Calculated properties

When Ag$_{7}$SiF$_{12}$ [No. 148] is calculated with r2SCAN, the Ag 4d partial density of states at the Fermi level per eV per Ag atom is 0.43, the Si 3p partial density of states at the Fermi level per eV per Si atom is 0.001 and the F 2p partial density of states at the Fermi level per eV per F atom is 0.13.